{"formula": "Li2ZrF6", "sg": "P-31m", "case": "(10-11) surface, 6.3 Å film", "xc": "HISS", "calculated minimum vertical band gap [eV]": 10.21}